DFT results

Task: estimate the r2SCAN with spin-orbit coupling result for BaPtGe3 in I4mm, tetragonal.
Answer: average spin splitting at the Fermi level (r2SCAN) 118 meV